Computed values

Crystal; Symmetry; Theory; Remark; Result
amorphous SiO2/largely crystalline HfO2 with an oxide layer of 75% W and 25% Na; -; r²SCAN; a learned potential made the glass; "Vth change -0.614 V; thickness gain 3.731 angstrom; energy relative to the crystalline oxide, normalised per cation -0.415 eV"
CaMg2Ni2; I4/mmm; r²SCAN; -; "reflection dip wavelength λ_dip 520 nm; reflectivity at the dip wavelength 63 %"